Simulation summary

| Crystal | Symmetry | Functional | Result |
|---|---|---|---|
| orthorhombic YAsO | No. 44 | DFT-PBEsol | conventional cell volume 215.0 Å³; number of formula units Z 4 |
| CrCl3 | Pm-3m | r²SCAN-L | conventional cell volume (Z = 1) 79.95 Å³ |
| monoclinic Sr2Ca3N6 (strontium calcium nitride) | No. 12 | DFT-r2SCAN | conventional cell volume 400.6 Å³; number of atoms in the cell 22 |
| orthorhombic Mg3MoAs4 (magnesium molybdenum arsenide) | No. 31 | DFT-PBEsol | conventional cell volume 412.6 Å³; number of formula units Z 2 |
| tetragonal Ti3Ni2Ga intermetallic | No. 123 | HISS | conventional cell volume (Z = 1) 84.25 Å³ |
| trigonal MgLaIr2Ge2 (magnesium lanthanum iridium germanide) | No. 164 | DFT-PBEsol | conventional cell volume (Z = 1) 110.6 Å³ |
| trigonal TiReS2Te2 | No. 156 | r²SCAN+D3(BJ)-ATM | conventional cell volume 135.5 Å³; number of atoms in the cell 6; volume per atom 22.58 Å³ |
| tetragonal Pb2ZnMoO6 (lead zinc molybdenum oxide) | No. 87 | MACE-MPA-0 (machine-learned potential) | conventional cell volume 264.1 Å³; number of atoms in the cell 20 |